DFT results

compound & symmetry & method & magnetic moment [μB/formula unit] \\
\hline
magnesium selenate (MgSeO4) & No. 88 & r²SCAN & 0.00 \\
Fe3Ir & No. 123 & LDA & 8.00 \\